Calculations on the (100) surface of C8H8DyNO9 (space group P-1) (ending in H (out of HO) over H, H, O (out of HO) and CH, from the bulk band edges) with HSE (remark: 4f levels left out) yield a surface EA of 2.3 eV.
Calculations on a (1 1 -1)-oriented C6H12CaMnO12 surface (space group #15) (terminated by H (out of CaCH2O) over O, HO (out of H2O), H (out of H2O), CaCHO (out of CaCH2O) and HO, from the bulk band edges) with HSE yield a surface EA of 2.1 eV.
With r²SCAN, we obtain for a (1 0 1)-oriented MnLa2BaS5 surface (space group #140) (terminated by S over BaMn, from the bulk band edges) a surface EA of 2.8 eV.
With HISS, we obtain for the (11-20) surface of CuSiAsS (space group R3m) (3.8 Å film) a surface EA of 3.8 eV.
Calculations on a (1 0 0)-oriented In2SiS3 surface (space group #2) (terminated by In over S, from the bulk band edges) with HSE yield a surface EA of 3.2 eV.
Calculations on a (0 1 1)-oriented HgCuSCl surface (space group #51) (terminated by Cl over HgS2, from the bulk band edges) with HSE yield a surface EA of 4.0 eV.
Calculations on a (10-17)-oriented Nb4SnBa6O18 surface (space group #166) (terminated by BaO over O and Ba, from the bulk band edges) with HSE yield a surface EA of 1.2 eV.
Calculations on a 2D slab of MoWZrS6 with HSE yield an EA of 5.8 eV.
Calculations on a (0 0 1)-oriented Li2O surface (space group #136) (thickness t = 12.2 Å) with GGA-PBEsol yield a surface EA of 1.8 eV.
Calculations on a (1 0 -1)-oriented CuMnP2O8 surface (space group #11) (terminated by 2 O over O, from the bulk band edges) with r²SCAN yield a surface EA of 7.0 eV.
Calculations on a (0001)-oriented Sn3Ca9O2 surface (space group #164) (terminated by Ca3Sn over O, Ca3Sn and O, from the bulk band edges) with HSE yield a surface EA of 3.3 eV.
With r²SCAN, we obtain for a (0 0 1)-oriented CsB3O5 surface (space group #19) (terminated by a half-occupied layer of O over B, a half-occupied layer of O, O, Cs, B, B, O, O, O, O, B, B, Cs, O, 2 O, B, B, 2 O and O, from the bulk band edges) a surface EA of 1.6 eV.
Calculations on a (1 0 0)-oriented HgMnRb2Cl6 surface (space group #225) (thickness t = 14.4 Å) with DFT-LDA (remark: not the ground state) yield a surface EA of 5.2 eV.
Calculations on a (0 1 0)-oriented Mg2SrO3 surface (space group #71) (thickness t = 8.3 Å) with GGA-PBEsol yield a surface EA of 1.8 eV.
Calculations on a (1 1 0)-oriented Pd2BaO3 surface (space group #141) (terminated by a half-occupied layer of Pd over BaO3, from the bulk band edges) with HSE yield a surface EA of 2.8 eV.
Calculations on a (1 0 0)-oriented Ta2K3S11 surface (space group #15) (terminated by K over S and S, from the bulk band edges) with r²SCAN+rVV10 yield a surface EA of 2.8 eV.
With HSE, we obtain for the (103) surface of Ge2SeS (space group P21/m) (ending in Se over S, from the bulk band edges) a surface EA of 4.1 eV.
With r²SCAN+rVV10, we obtain for a (1 1 0)-oriented antifluorite Rb2S surface (space group #225) (terminated by Rb2S over Rb2S, from the bulk band edges) a surface EA of 1.3 eV.
Calculations on a (0 1 0)-oriented AuLaO3 surface (space group #57) (terminated by LaO2 over Au, from the bulk band edges) with HSE yield a surface EA of 2.6 eV.
Calculations on a (11-20)-oriented Zn5S2SeTe2 surface (space group #160) (thickness t = 6.0 Å) with N12 yield a surface EA of 3.2 eV.
Calculations on a sheet of Nb2W2O11 (space group R-3m) (2 layers) with EV93 yield a surface EA of 6.0 eV.
With HSE, we obtain for the (-212) surface of Ge7Si25 (space group P1) (ending in Ge5Si11 over Ge2Si14, from the bulk band edges) a surface EA of 4.2 eV.
With r²SCAN, we obtain for the (210) surface of SiN2 (space group Pa-3) (ending in half a plane of N over half a plane of Si, half a plane of N, half a plane of N, half a plane of Si, half a plane of N and N, from the bulk band edges) a surface EA of 0.8 eV.
With HSE, we obtain for the (101) surface of C2H3KS3 (space group P21/c) (ending in H over H (out of CH), CH (out of KCHS), S, S, KS (out of KCHS), C (out of CH) and H, from the bulk band edges) a surface EA of 2.5 eV.